Computed values

crystal	symmetry	case	theory	remark	result
kesterite Ag2ZnSnTe4	-	n-type carriers	HSE06 + SOC	-	highest power factor normalised by the relaxation time at 300 K 4.3 ×10¹⁰ W/(m K² s); highest power factor normalised by the relaxation time at 600 K 12 ×10¹⁰ W/(m K² s); highest power factor normalised by the relaxation time at 900 K 21 ×10¹⁰ W/(m K² s)
orthorhombic As2 Cd1 Sr2	#36	n-type carriers	r2SCAN + SOC	-	highest power factor normalised by the relaxation time at 300 K 2.0 ×10¹⁰ W/(m K² s); highest power factor normalised by the relaxation time at 600 K 7.4 ×10¹⁰ W/(m K² s); highest power factor normalised by the relaxation time at 900 K 15 ×10¹⁰ W/(m K² s)
monoclinic Hf1 O8 P2 Sn1	#12	p-type carriers	r2SCAN + SOC	-	highest power factor normalised by the relaxation time at 300 K 11 ×10¹⁰ W/(m K² s); highest power factor normalised by the relaxation time at 600 K 21 ×10¹⁰ W/(m K² s); highest power factor normalised by the relaxation time at 900 K 22 ×10¹⁰ W/(m K² s)
δ-YDS	#62	p-type carriers	r2SCAN + SOC	-	highest power factor normalised by the relaxation time at 300 K 8.4 ×10¹⁰ W/(m K² s); highest power factor normalised by the relaxation time at 600 K 12 ×10¹⁰ W/(m K² s); highest power factor normalised by the relaxation time at 900 K 12 ×10¹⁰ W/(m K² s)
B2 ZrRu	Pm-3m	holes	r2SCAN + SOC	The undoped crystal's own electrons and holes change the coefficient by 10 μV/K or more up to 10²¹ per cm³ at 300 K, up to 10²¹ at 600 K and up to 10²¹ at 900 K, and the second set's often at heavier doping and lower temperature too. Those values hang on the overlap, and on giving electrons and holes the same relaxation time. HSE06 gives these bands no gap	highest power factor normalised by the relaxation time at 300 K 0.98 ×10¹⁰ W/(m K² s); highest power factor normalised by the relaxation time at 600 K 3.4 ×10¹⁰ W/(m K² s); highest power factor normalised by the relaxation time at 900 K 5.9 ×10¹⁰ W/(m K² s)
RhSnTe	P21/c	electrons	r2SCAN + SOC	The undoped crystal's own electrons and holes change the coefficient by 10 μV/K or more up to 10¹⁸ per cm³ at 300 K, up to 10¹⁹ at 600 K and up to 10²⁰ at 900 K, and the second set's often at heavier doping and lower temperature too. Those values, of which some even have their sign reversed, hang on the gap, and on giving electrons and holes the same relaxation time. r2SCAN usually makes a gap too narrow. HSE06 gives these bands a gap of 0.49 eV	maximum power factor divided by relaxation time at 300 K with a Seebeck coefficient magnitude of at least 100 μV/K 16 ×10¹⁰ W/(m K² s)
trigonal Ba2 O2 Se1 Te1 Zn2	#156	n-type carriers	HSE06 + SOC	-	highest power factor normalised by the relaxation time at 300 K 3.3 ×10¹⁰ W/(m K² s); highest power factor normalised by the relaxation time at 600 K 8.0 ×10¹⁰ W/(m K² s); highest power factor normalised by the relaxation time at 900 K 12 ×10¹⁰ W/(m K² s)
TaRuAs	F-43m	holes	r2SCAN + SOC	The undoped crystal's own electrons and holes change the coefficient by 10 μV/K or more up to 10¹⁹ per cm³ at 900 K, and the second set's often at heavier doping and lower temperature too. Those values hang on the gap, and on giving electrons and holes the same relaxation time. r2SCAN usually makes a gap too narrow. HSE06 gives these bands a gap of 1.32 eV	maximum power factor divided by relaxation time at 300 K with a Seebeck coefficient magnitude of at least 100 μV/K 23 ×10¹⁰ W/(m K² s)
Nb3B2	P4/mbm	holes	r2SCAN + SOC	The undoped crystal's own electrons and holes change the coefficient by 10 μV/K or more up to 10²¹ per cm³ at 300 K, up to 10²¹ at 600 K and up to 10²¹ at 900 K, and the second set's often at heavier doping and lower temperature too. Those values hang on the overlap, and on giving electrons and holes the same relaxation time. r2SCAN can close a real gap	highest power factor normalised by the relaxation time at 300 K 1.2 ×10¹⁰ W/(m K² s); highest power factor normalised by the relaxation time at 600 K 2.9 ×10¹⁰ W/(m K² s); highest power factor normalised by the relaxation time at 900 K 4.7 ×10¹⁰ W/(m K² s)
tetragonal tantalum phosphide	#109	n-type carriers	HSE06 + SOC	-	highest power factor normalised by the relaxation time at 300 K 30 ×10¹⁰ W/(m K² s); highest power factor normalised by the relaxation time at 600 K 82 ×10¹⁰ W/(m K² s); highest power factor normalised by the relaxation time at 900 K 110 ×10¹⁰ W/(m K² s)
beta-Na2S2	P63/mmc	holes	r2SCAN + SOC	-	highest power factor normalised by the relaxation time at 300 K 20 ×10¹⁰ W/(m K² s); highest power factor normalised by the relaxation time at 600 K 46 ×10¹⁰ W/(m K² s); highest power factor normalised by the relaxation time at 900 K 62 ×10¹⁰ W/(m K² s)
monoclinic lithium carbonate	-	p-type carriers	r2SCAN + SOC	The holes are so heavy that they may hop rather than move in bands, which the calculation assumes	highest power factor normalised by the relaxation time at 300 K 20 ×10¹⁰ W/(m K² s); highest power factor normalised by the relaxation time at 600 K 22 ×10¹⁰ W/(m K² s); highest power factor normalised by the relaxation time at 900 K 20 ×10¹⁰ W/(m K² s)